First-principles data

1. orthorhombic In2 P4 Sn1 Zn1 [Amm2]: r²SCAN cell volume V (16 atoms) 386.5 Å³